First-principles data

orthorhombic BeSiN2 in Pna21 by evGW0 from r2SCAN → smallest direct gap from eigenvalue self-consistent GW0 7.76 eV
Hf2Pd2Ga3 in #12 by r2SCAN meta-GGA → Bader partial charge averaged over Hf sites 1.60 e, Bader partial charge averaged over Pd sites -0.98 e, Bader partial charge averaged over Ga sites -0.41 e
NbMoNi6 in Pmm2 by r2SCAN meta-GGA → elastic stiffness C11 409 GPa, elastic stiffness C12 140 GPa, elastic stiffness C13 166 GPa, elastic stiffness C22 417 GPa, elastic stiffness C23 174 GPa, elastic stiffness C33 396 GPa
InCrSbO6 in #102 by r2SCAN+U → magnetic moment 0.22 μB per atom
Fe2SeS3 in Pm by r2SCAN shifted to the HSE06 gap → calculated onset energy in excess of the band gap E_g 0.48 eV, energy at which direct absorption first reaches 10 per micrometre 2.48 eV, coefficient of direct absorption for 589 nm light 0.00 per μm, maximum theoretical PV efficiency for a 0.5-micrometer-thick absorber (direct absorption only) 11.1 %
MnRuGe in #194 by DFT (PBEsol) → density of states N(E) averaged over approximately E_F ± 0.2 eV 0.571 states/eV per atom, spin polarisation of the electronic states near the Fermi level 10.35 %, largest on-site spin moment 2.599 Bohr magnetons, magneto-crystalline anisotropy energy per atom (positive values indicate an easy axis) -0.049 meV per atom, MAE per unit volume (positive for easy-axis anisotropy) -0.600 MJ/m³, element-resolved orbital moment for the most magnetic element 0.017 Bohr magnetons
Mn9Co4Ga11 in #8 by r2SCAN meta-GGA → magnetic moment 0.00 μB per atom
Mn3Ge in P63/mmc, at 8 GPa by r2SCAN meta-GGA (remark: doubtful: the run may have ended in a false, metastable or unconverged electronic or spin state) → density of states N(E) averaged over approximately E_F ± 0.2 eV 0.730 states/eV per atom, spin polarisation of the electronic states near the Fermi level -22.45 %, largest on-site spin moment 1.850 Bohr magnetons [experiment: Mn3Ge (D0_19, P63/mmc) at ambient pressure: ordered moment 2.4 μB (for Mn, 77 K, composition Mn3.4Ge)]
Bi2Se3 in #12 by r2SCAN+rVV10 → enthalpy of formation -0.41 eV per atom [experiment: Bi2Se3 (R-3m): formation enthalpy -139.95 kJ/mol]
YTiGe4 in #38 by r2SCAN meta-GGA → DOS at the Fermi level 0.30 per eV per atom
Mn5Ga in #12, (11-1)-oriented surface by r2SCAN meta-GGA → surface energy γ 1.67 J m-2
K4Sr2SiP4 in #9 by HSE06 hybrid DFT → calculated energy gap 1.50 eV
Hf2AlN MAX phase by r2SCAN meta-GGA → rms vibrational amplitude of hafnium along a single axis at T = 298 K 0.053 Å, rms vibrational amplitude of aluminum along a single axis at T = 298 K 0.088 Å, rms vibrational amplitude of nitrogen along a single axis at T = 298 K 0.062 Å
La5Ag2Al in #140 by r2SCAN meta-GGA → Al 3p electron count per atom (filled states) 2.2, Al 3p-band center vs. E_F (occupied states) -1.21 eV
K2SmP2S7 in #5, (001)-oriented surface, top layer K, then S, from the bulk band edges by HSE06 hybrid DFT (remark: 4f levels left out) → E_vac − E_VBM 5.44 eV
A15 Nb3Sb, P = 2 GPa by r2SCAN meta-GGA → cell parameter a 5.259 Å, D_calc 9.145 g cm⁻³, average distance from each atom to its closest neighbor 2.707 Å, minimum first-shell distance around Nb 2.629 Å, longest Nb–neighbour distance in the first coordination sphere 3.220 Å, ΔV/V -1.076 % [experiment: Nb3Sb (A15, Pm-3n) at ambient pressure: a = 5.262 Å; Nb3Sb (β-W, Pm-3n) at ambient pressure: density 9.126 g/cm³]